| compound | theory | electron-phonon interaction constant lambda | 300 K electron mean free path [nm] |
|---|---|---|---|
| NTi | DFT-r2SCAN | 0.761 | 3.699 |